Computed values

- CaGe4O9 [C2]: full matrix elements in PBEsol, on HSE06's bands μn computed using full matrix elements 80 cm²/Vs